Calculated properties

Co1 O6 Sr2 W1 (space group C2/m, No. 12) / r²SCAN+U / lower of the donor d fraction at the top of the valence band and the acceptor d fraction at the bottom of the conduction band 43 %
Mn1 Nb1 O6 Sb1 (space group P312, No. 149) / r²SCAN+U / lower of the donor d fraction at the top of the valence band and the acceptor d fraction at the bottom of the conduction band 51 %
Co1 O6 Sn1 W1 (space group P4_2nm, No. 102) / r²SCAN+U / lower of the donor d fraction at the top of the valence band and the acceptor d fraction at the bottom of the conduction band 64 %